Calculated properties

## orthorhombic YF3 (space group Pnma), Ti on Y's site
HSE06 results
remark: further charges may be stable
spectral width of the emission at T = 300 K (e⁻ capture, initial q = +1): 0.88 eV

## HfTiO4 (space group P-1, no. 2), Nb at the Ti position
r2SCAN with HSE06 band edges results
free-to-bound emission linewidth at 300 K (hole capture in charge state 0): 0.60 eV